First-principles data

Crystal	Symmetry	experimental value	Method	Result
tetragonal germanium disulfide	I-42d	GeS2 (amorphous): Debye temperature 170 K (low-temperature limit)	r2SCAN	highest phonon frequency ω_max 420 cm-1; frequency of the highest longitudinal optical (LO) mode at the Γ point 420 cm-1; average phonon frequency 235 cm-1; Debye temperature θD from the average phonon frequency 452 K; maximum phonon gap 98 cm-1; zero-point energy (ZPE) 43.8 meV/atom
LaGa2Br5	C2/c	-	r2SCAN+rVV10	bromine 4p occupation number per atom 5.3; normalized first moment of the occupied Br 4p projected density of states about the VBM -2.60 eV